Computed values

With PBEsol, we obtain for LuMgPd<sub>2</sub> in Fm-3m a unit cell volume of 283.8 Å³, a number of atoms in the cell of 16 and a volume per atom of 17.74 Å³.
Calculations on Fe<sub>6</sub>AlGe in P4/mmm with r2SCAN yield a unit cell volume (Z = 1) of 96.96 Å³ and a volume per atom of 12.12 Å³.
Calculations on GaSn<sub>3</sub>As<sub>5</sub> in C222 with r2SCAN+rVV10 yield a volume of the conventional unit cell of 951.1 Å³ and a number of formula units Z of 4.
With PBEsol, we obtain for ThFeSe<sub>3</sub> in Cmcm a unit cell volume (20 atoms) of 391.0 Å³.
Calculations on Nb4Ge3 in I4/mmm with PBEsol yield a cell volume of 231.0 Å³ and a number of atoms in the cell of 14.
Calculations on Mg<sub>2</sub>CdZnO<sub>4</sub> in I-42m with PBEsol yield a unit cell volume of 204.6 Å³ and a number of atoms in the cell of 16.
With HSE12, we obtain for VFeP in P6<sub>3</sub>/mmc a cell volume (6 atoms) of 65.43 Å³ and a volume per atom of 10.90 Å³.
With MACE-MPA-0 (machine-learned potential), we obtain for Ta<sub>5</sub>Cu in Cmmm a unit-cell volume of 206.7 Å³ and a number of atoms in the cell of 12.
With HSE06, we obtain for SrSnO2 in Pmmn a unit cell volume (8 atoms) of 172.6 Å³.
Calculations on FeSb<sub>2</sub> in I4/mcm with r2SCAN (remark: doubtful) yield a unit cell volume of 246.6 Å³ and a number of formula units Z of 4.
With r2SCAN+D3(BJ), we obtain for Sc2ZrN2 in R-3m a cell volume V (hexagonal axes) of 213.8 Å³ and a number of atoms in the cell of 15.
With rVV10, we obtain for Pd<sub>3</sub>TeS<sub>5</sub> in Cm a cell volume V (18 atoms) of 359.1 Å³.
With r2SCAN, we obtain for Ni2In-type Cu<sub>2</sub>In a conventional cell volume of 89.51 Å³ and a number of formula units Z of 2.
With HSE06, we obtain for Cu<sub>3</sub>HgTe<sub>4</sub> in P-43m a conventional cell volume of 195.8 Å³ and a number of atoms in the cell of 8.
With r2SCAN+U, we obtain for RbMnF<sub>6</sub> in Fm-3m a volume of the unit cell (Z = 4) of 758.7 Å³.
With LDA, we obtain for GaAl<sub>2</sub>P<sub>3</sub> in P3m1 a unit-cell volume (Z = 1) of 119.4 Å³.
With SevenNet-l3i5 (machine-learned potential), we obtain for Ga<sub>2</sub>AlAs<sub>3</sub> in Imm2 a cell volume V (Z = 2) of 285.8 Å³.
With r2SCAN, we obtain for Ti3Mg2 in R-3m a volume of the unit cell (hexagonal axes) of 283.1 Å³ and a number of formula units Z of 3.
With PBEsol, we obtain for SrCuSi in P63/mmc a unit cell volume (Z = 2) of 131.9 Å³ and a volume per atom of 21.99 Å³.
With MACE-MPA-0 (machine-learned potential), we obtain for Co<sub>3</sub>RuGeSi<sub>3</sub> in R3 a volume of the conventional unit cell (hexagonal axes, 24 atoms) of 283.0 Å³.
With r2SCAN, we obtain for PdGaGe in F-43m a unit cell volume (Z = 4) of 211.0 Å³.
Calculations on YSc<sub>2</sub>In<sub>2</sub>N<sub>5</sub> in C2/m with PBEsol yield a unit cell volume (40 atoms) of 494.8 Å³.
Calculations on delafossite CuAlO2 in R-3m with r2SCAN+D4 yield a unit cell volume (hexagonal axes, Z = 3) of 117.7 Å³.
Calculations on Cr<sub>2</sub>B in I4/mcm with PBEsol yield a conventional cell volume of 109.4 Å³ and a number of atoms in the cell of 12.
With PBE, we obtain for K4SnS4 in P-43m a unit-cell volume (Z = 1) of 283.9 Å³.
Calculations on In<sub>2</sub>CS in R3m with PET-OMAD-S (machine-learned potential) yield a conventional cell volume (hexagonal axes) of 247.3 Å³, a number of atoms in the cell of 12 and a volume per atom of 20.60 Å³.
With PBEsol, we obtain for CsInTlBi in R3m a unit cell volume (hexagonal axes, Z = 3) of 471.1 Å³.
Calculations on VPt<sub>3</sub>SSe<sub>7</sub> in P3m1 with rev-vdW-DF2 yield a conventional cell volume (12 atoms) of 245.6 Å³.
With LDA, we obtain for SnGe2Si5 in Pmm2 a unit-cell volume of 176.6 Å³, a number of atoms in the cell of 8 and a volume per atom of 22.07 Å³.
With r2SCAN+SOC, we obtain for BaPdSn2 in R-3m a unit cell volume (hexagonal axes, 12 atoms) of 344.7 Å³.
Calculations on Sn<sub>4</sub>O<sub>5</sub> in I4/m with PET-OMAD-S (machine-learned potential) yield a volume of the unit cell of 285.8 Å³ and a number of atoms in the cell of 18.
With r2SCAN+rVV10, we obtain for CrMnAsF in P4/nmm a cell volume V of 342.2 Å³ and a number of atoms in the cell of 24.